Calculated properties

Within HSE06 hybrid DFT, In2AlP2As (space group #8) is found to have a minimum distance from In to its nearest neighbors of 2.523 Å and a distance from In to its farthest first-shell neighbor of 2.664 Å. In2PbFeCl6 (space group #148) (under uniaxial strain of -0.8% in the [11-20] direction) was studied in GGA-PBEsol (remark: doubtful: the cell may not be fully relaxed), where its minimum distance from In to its nearest neighbors equals 3.112 Å, its distance from In to its farthest first-shell neighbor equals 3.182 Å and its strain averaged over the two transverse directions equals 0.408 %.